DFT results

[HSE06 hybrid DFT] silver zinc indium telluride (AgZnInTe3) (Cm): complexity factor of the holes in HSE06 = 1.3, hole mass in HSE06, in the lightest direction = 0.15 mₑ, hole mass in HSE06, in the heaviest direction = 1.77 mₑ, least vertical distance from the holes' band to the next, near its edge, in HSE06 = 0.17 eV, assured complexity factor of the holes in HSE06 = 1.3, assured density-of-states mass of the holes in HSE06 = 0.40 mₑ